First-principles data

SevenNet-l3i5+D3(BJ) (machine-learned potential) run on GeSiO4 [F-43m, #216] finished: cell volume V = 456.5 Å³, number of formula units Z = 4
WC run on CaPdP2O6 [R3, #146] finished: cell volume (hexagonal axes) = 408.8 Å³, number of atoms in the cell = 30
DFT-LDA run on SrPt2B2C [I4/mmm, #139] finished: unit cell volume (Z = 2) = 156.8 Å³
r2SCAN+D3(BJ) run on PdPt2TeS4Se [P1] finished: cell volume V (Z = 1) = 176.0 Å³